DFT results

compound & symmetry & functional & magnitude of e²qQ/h at the O site [MHz] & highest zero-field quadrupole resonance frequency of the O nuclei [MHz] & principal EFG component V_zz at the Se site [×10²¹ V/m²] & selenium electric field gradient (EFG) asymmetry parameter \\
\hline
Sc2O2Se & P-3m1, trigonal & DFT-r2SCAN & 1.31 & 0.392 & 7.23 & 0.00 \\